Computed values

* tetragonal Rb2NaCaBiSe (space group P4/nmm, no. 129): r2SCAN+rVV10 enthalpy of formation -1.07 eV per atom
* tetragonal Hf4NiRh (space group I422, no. 97): r2SCAN enthalpy of formation -0.45 eV per atom